1. Sr2PtCuGa4 (Amm2): r2SCAN C44 18.5 GPa, C55 24.8 GPa, C66 53.2 GPa
2. Sr5Pt2Au (I4/mcm): r2SCAN C11 60.8 GPa, C12 25.2 GPa, C13 25.4 GPa, C33 50.2 GPa, C44 9.8 GPa, C66 19.8 GPa